Simulation summary

[DFT (r2SCAN)] HgZn3O4 in Pmn21, at 300 K: Λ_median of heat-carrying phonons = 14 nm, median phonon group velocity (heat-carrying modes) = 1.8 km s⁻¹, median relaxation time of heat-carrying phonons = 9.6 ps
[r2SCAN+U] Ba5Nd8Mn4O21 in I4/m, at 300 K: lattice thermal conductivity κL of an individual 100 nm crystallite along the a axis = 0.85 W/(m K), grain-interior phonon thermal conductivity parallel to b at 100 nm grain size = 0.85 W/(m K), phonon thermal conductivity in the c direction inside one 100 nm grain = 1.5 W/(m K)
[DFT (r2SCAN)] NiPt3 in Cmmm: volume = 14.4 Å^3/atom
[hybrid DFT (HSE06)] Ca2Ni3AgSb4 in P-4m2, Au substituting for Ag, 1 in 4: DOS within ~0.4 eV of EF = 0.357 states/eV per atom
[hybrid DFT (HSE06)] theta-Al2O3 in C2/m, Hf on Al's site next to Hf on Al's site (remark: the host may rearrange around Hf_Al–Hf_Al(-1)): E_bind for Hf(Al)′ + Hf(Al)^× ⇌ (Hf(Al)-Hf(Al))′ (energy released on pairing) = 0.93 eV
[DFT (r2SCAN)] Pd3In4 in C2/m: DOS within ~0.4 eV of EF = 0.389 states/eV per atom
[DFT (r2SCAN)] Sr2CaPt6PdB2 in C2/m, Cu substituting for Pt, 1 in 18: DOS within ~0.4 eV of EF = 0.244 states/eV per atom
[DFT (r2SCAN)] Ag2VO3F in P2_1/c: B/G = 4.53, speed of longitudinal sound waves = 4.04 km s⁻¹, transverse acoustic velocity = 1.67 km s⁻¹, mean sound velocity vm = 1.89 km s⁻¹, T_Debye = 239 K, minimum lattice thermal conductivity = 0.74 W/(m K)
[r2SCAN + SOC] Zr5Cr in P4/mmm: magnetic anisotropy constant K = 0.24 MJ/m³, magnetic anisotropy energy (MAE) = 0.20 meV per magnetic atom
[DFT (r2SCAN)] LaRh3Sn2 in P6/mmm: wavelength of the dip in reflectivity = 520 nm, R_min at the reflectivity dip = 43 %
[r2SCAN + SOC] Pb2HgO2Cl2 in C2/m, electrons: maximum PF/τ at 300 K = 9.2 ×10¹⁰ W/(m K² s), maximum PF/τ at 600 K = 26 ×10¹⁰ W/(m K² s), maximum PF/τ at 900 K = 41 ×10¹⁰ W/(m K² s)
[DFT (r2SCAN)] BeZnGe2As4 in I-4: hydrostatic pressure coefficient of the energy gap = 25.9 meV/GPa, calculated hydrostatic deformation potential of the gap (dE_g/dlnV) = -1.89 eV, B = 73.3 GPa
[r2SCAN+rVV10] Mn2Te3Se in Pm: C11 = 38.3 GPa, C12 = 25.7 GPa, C13 = 25.5 GPa, C22 = 76.2 GPa, C23 = 26.5 GPa, C33 = 79.9 GPa
[DFT (PBEsol)] CsZn4BiAs2 in P4/mmm, +2% uniaxial strain along [001], other dimensions held (remark: without LO-TO splitting): highest Γ-point phonon frequency = 208 cm^-1
[DFT (r2SCAN)] ZnO(10-10) with a ScNi2 overlayer: interface energy = -1.69 J m⁻²
[DFT (r2SCAN)] Sr3Mg3Ga8 in Immm: 4d-projected local density of states at the Fermi level per eV per strontium atom = 0.29, 4s-projected local density of states at the Fermi level per eV per gallium atom = 0.041, 4p-projected local density of states at the Fermi level per eV per gallium atom = 0.27
[r2SCAN+rVV10] Ga4AlSb5 in R3m, at 300 K: cubic anharmonic force as a percentage of the harmonic force at classical thermal displacements = 17, four-phonon scattering as a percentage of all scattering of heat-carrying phonons = 22, 100 × κC/(κP + κC) = 0.00
[DFT (r2SCAN)] Ba3Al2Ge2 in Immm: Bader volume averaged over Ba sites = 31.5 Å3, Bader volume averaged over Al sites = 21.9 Å3, Bader volume averaged over Ge sites = 43.3 Å3
[r2SCAN+rVV10] Pb3Bi2S6 in R-3m, on the lattice of Pb3Bi2Se6: frequency of the lowest Γ-point optical mode (negative values denote imaginary frequencies) = 14.74 cm^-1
[r2SCAN+rVV10] Ia-3d Y3Al5O12(110) on Fm-3m LuN(100): closest atomic contact across the interface = 1.86 Å
[DFT (r2SCAN)] NaLiBe2F6 in C2/c: ΔHf = -3.35 eV/atom
[r2SCAN+rVV10] TaAs2(10-1) (C2/m) covered by Na(110) (Im-3m): ideal work of separation = 1.24 J m⁻², closest atomic contact across the interface = 2.85 Å, contact potential difference = -2.15 eV
[DFT (r2SCAN)] Y2Ta3Si4 in P21/c: volume = 17.8 Å^3/atom
[DFT (r2SCAN)] YZr2Ag in P4mm: volume-normalized absorption cross section of a small nanosphere in water (400–700 nm) = 18 μm²/μm³, volume-normalized absorption cross section of a small nanosphere in water (700–1350 nm) = 4.0 μm²/μm³
[r2SCAN+rVV10] K2GeSeS2 in C2/m: ΔHf = -1.08 eV/atom
[DFT (r2SCAN)] Ti3Mo2In in P4/mmm: 3d-projected electron count per Ti site in the occupied bands = 2.8, occupied Ti 3d band center relative to the Fermi level = -1.45 eV, 4d-projected electron count per Mo site in the occupied bands = 5.5, occupied Mo 4d band center relative to the Fermi level = -1.67 eV, 5s-projected electron count per In site in the occupied bands = 1.1, occupied In 5s band center relative to the Fermi level = -5.99 eV
[r2SCAN + SOC] ZnCrO4 in Cmcm, holes: S (600 K, doping 1e+18 cm⁻³) = 680 uV/K, S (600 K, doping 1e+19 cm⁻³) = 482 uV/K, S (600 K, doping 1e+20 cm⁻³) = 293 uV/K, S (600 K, doping 1e+21 cm⁻³) = 152 uV/K
[hybrid DFT (HSE06)] Ga3Al2BP6 in P3m1, on the lattice of Ga3Al2BAs6 (remark: without LO-TO splitting): highest Γ-point phonon frequency = 682 cm^-1
[HSEsol] CI3F3Ge in C2/m (remark: doubtful): directionally averaged hole effective mass (harmonic mean) = 1.737 m_e
[r2SCAN+rVV10] amorphous C86B8H6 at 3.199 g/cm³ (remark: a learned potential made the glass; the glass is under strong stress): cv (harmonic, 500 K) = 1.24 J/(g K), cv (harmonic, 600 K) = 1.44 J/(g K)
[r2SCAN and r2SCAN+rVV10] MgCdSe2 in Pmc2_1: largest electro-optic tensor element rij = 2.00 pm/V, maximum n³r = 23.5 pm/V, max. EO figure of merit n³r/εr (εr parallel to the field) = 2.84 pm/V
[r2SCAN+rVV10] La4Bi2Te in P4/mmm (remark: the magnetic order is undecided): largest atomic magnetic moment = 0.07 Bohr magnetons, saturation magnetization = 0.03 T, Fermi-level spin polarization magnitude = 10 %, energy by which FM order is favored over the best competing order = 0.0 meV per magnetic atom